DFT results

According to OFR2, tetragonal AgPtSc₂ (P4/mmm) has a cell volume V of 73.56 Å³, a number of formula units Z of 1 and a volume per atom of 18.39 Å³.
According to r2SCAN+rVV10, Zn2OSe (P21) has a cell volume V (Z = 20) of 1356 Å³ and a volume per atom of 16.95 Å³.
According to DFT-r2SCAN, monoclinic Ce₂N₂PuSb₂ (C2/m) has a cell volume V of 322.6 Å³, a number of atoms in the cell of 14 and a volume per atom of 23.04 Å³.
According to r2SCAN+U, Li3Ni2RuO6 (Fddd) has a cell volume V of 864.0 Å³ and a number of atoms in the cell of 96.
According to PET-OMAD-S (machine-learned potential), trigonal barium silicide (P3̄m1) has a cell volume V of 73.72 Å³ and a number of formula units Z of 1.
At the DFT-PBEsol level, cubic LiNi₂Si (Fm3̄m) shows a cell volume V of 164.3 Å³, a number of formula units Z of 4 and a volume per atom of 10.27 Å³.
According to DFT-PBEsol, monoclinic B₈HfNb₄Ta (C2/m) has a cell volume V of 291.4 Å³ and a number of atoms in the cell of 28.
At the DFT-r2SCAN level, tetragonal Fe₁₇Ga₈Ta₇ (I4mm) shows a cell volume V of 844.8 Å³ and a number of formula units Z of 2.
At the r2SCAN+rVV10 level, triclinic AgF₈H₂Sb (P1̄) shows a cell volume V of 150.1 Å³ and a number of formula units Z of 1.
According to DFT-r2SCAN, cubic Ba₂O₆PrSb (Fm3̄m) has a cell volume V of 644.8 Å³ and a number of atoms in the cell of 40.
At the DFT-r2SCAN level, InGa2AlP4 (P-42m) shows a cell volume V (8 atoms) of 172.9 Å³.
According to DFT-PBEsol, trigonal Cd₂MgS₄Zn (P3m1) has a cell volume V of 182.3 Å³ and a number of formula units Z of 1.